Simulation summary

According to MACE-MPA-0 (machine-learned potential), IrBi2 (P21/c) has a unit-cell volume of 306.3 Å³ and a number of formula units Z of 4.

At the DFT (PBE) level, Ba2Ge2Se3Te3 (Cm, #8) shows a unit cell volume of 691.3 Å³ and a number of formula units Z of 2.

According to r2SCAN meta-GGA, NaBaLaCl6 (P3, #143) has a cell volume of 236.0 Å³ and a number of formula units Z of 1.

At the r2SCAN meta-GGA level, Ca2RuIrO6 (C2/m, #12) shows a volume of the conventional unit cell of 224.4 Å³ and a number of atoms in the cell of 20.

According to GFN1-xTB (tight binding), silicon carbide (Cm, #8) (remark: doubtful: it relaxed to a cell whose proportions differ from the given one's by over 8%) has a unit cell volume of 187.9 Å³ and a number of atoms in the cell of 16.

According to r2SCAN+U, Cr(BF4)F2 (P-1) has a volume of the unit cell of 188.6 Å³ and a number of atoms in the cell of 16.

According to PET-OMAD-S (machine-learned potential), CuAl (P3m1) has a conventional cell volume (Z = 2) of 53.92 Å³ and a volume per atom of 13.48 Å³.

At the r2SCAN+D3(BJ) level, ZnHg2Te3 (I-4m2, #119) shows a cell volume V of 389.2 Å³ and a number of atoms in the cell of 12.

According to r2SCAN meta-GGA, indium monosulfide (Pbca, #61) has a volume of the conventional unit cell (16 atoms) of 415.5 Å³ and a volume per atom of 25.97 Å³.

At the PET-OMat-S (machine-learned potential) level, ZrNbFe2As2 (Pmn21) shows a volume of the conventional unit cell (12 atoms) of 176.1 Å³.

At the r2SCAN+rVV10 level, C11H10Br2O2 (P-1, #2) shows a unit cell volume (Z = 2) of 530.5 Å³.

At the SCAN level, scheelite calcium tungstate shows a unit cell volume (24 atoms) of 308.9 Å³ and a volume per atom of 12.87 Å³.